DFT-LDA gives cubic MnNiS$_{2}$ in Fd$\bar{3}$m a unit-cell volume (64 atoms) of 838.4 Å³ and a volume per atom of 13.10 Å³.